First-principles data

With r2SCAN+rVV10, we obtain for Sc6RhTe2 in P-62m a D_calc of 5.32 g/cc, a decomposition energy (negative if stable) of -2 meV per atom, a cohesive energy (E_coh) of 4.89 eV per atom and a N(E_F) of 0.91 per eV per atom. With r2SCAN, we obtain for SrB in Cmcm a D_calc of 3.41 g/cc, a decomposition energy (negative if stable) of 207 meV per atom, a cohesive energy (E_coh) of 4.08 eV per atom and a N(E_F) of 0.47 per eV per atom. With PBE, we obtain for Yb3SbN in Pm-3m a D_calc of 9.87 g/cc, a cohesive energy (E_coh) of 3.69 eV per atom and a N(E_F) of 0.83 per eV per atom. With r2SCAN, we obtain for Ba2UO5 in C2/c a D_calc of 6.73 g/cc, a decomposition energy (negative if stable) of -19 meV per atom and a cohesive energy (E_coh) of 6.34 eV per atom.